DFT results

LaCrO3 [R-3c]
functional: DFT-r2SCAN
volume of the conventional unit cell (hexagonal axes): 352.3 Å³
number of atoms in the cell: 30
volume per atom: 11.74 Å³

Al3SbAs2 [P-3m1]
functional: DFT-PBEsol
volume of the conventional unit cell (Z = 1): 118.6 Å³

Na2HgSe2 [I4/mmm]
functional: DFT-PBEsol
volume of the conventional unit cell (10 atoms): 290.8 Å³
volume per atom: 29.08 Å³

PtTaSe4 [C2/m]
functional: r2SCAN+rVV10
volume of the conventional unit cell: 274.2 Å³
number of formula units Z: 2
volume per atom: 22.85 Å³

AgMg2AlSe4 [I-42m]
functional: DFT-r2SCAN
volume of the conventional unit cell: 407.2 Å³
number of formula units Z: 2
volume per atom: 25.45 Å³

ScGaN2 [R-3m]
functional: DFT-PBEsol
volume of the conventional unit cell (hexagonal axes): 246.7 Å³
number of atoms in the cell: 24

Ti3Ir2CoAl3 [P-62m]
functional: DFT-HSE06
volume of the conventional unit cell: 131.0 Å³
number of formula units Z: 1

silicon carbide (SiC) [Pmma]
functional: DFT-PBE
volume of the conventional unit cell (Z = 2): 42.93 Å³
volume per atom: 10.73 Å³

K2ZnPu3O12 [P-1]
functional: r2SCAN+U
volume of the conventional unit cell (18 atoms): 308.7 Å³
volume per atom: 17.15 Å³

bismuth sulfide (Bi2S3) [R-3m]
functional: HSE06+D3
volume of the conventional unit cell (hexagonal axes): 371.2 Å³
number of atoms in the cell: 15

LiAgC2 [P-6m2]
functional: optPBE-vdW
volume of the conventional unit cell: 67.11 Å³
number of formula units Z: 1

Sn2Si4C3Ge3 [Cm]
functional: DFT-PBEsol
volume of the conventional unit cell: 401.3 Å³
number of formula units Z: 2

Ta2Co [I4/mcm]
functional: EAM (force field)
volume of the conventional unit cell (Z = 4): 188.8 Å³

η-Mo3Co3N
functional: DFT-r2SCAN
volume of the conventional unit cell (Z = 16): 1336 Å³

NiBiIn4 [P4/mmm]
functional: DFT-r2SCAN
volume of the conventional unit cell (Z = 1): 152.1 Å³
volume per atom: 25.36 Å³

Fe2Co2Sn [R-3m]
functional: DFT-r2SCAN
volume of the conventional unit cell (hexagonal axes, 15 atoms): 196.2 Å³